DFT results

Calculations on the Ta-Nb-Al compound Ta2Nb5Al [I4/mmm] with r2SCAN yield a G of 45.4 GPa, an elastic modulus (E) of 125 GPa, a ν of 0.38, a crystal density of 9.93 g/cm3, a bulk modulus under hydrostatic loading of 172 GPa and a universal elastic anisotropy index of 0.13.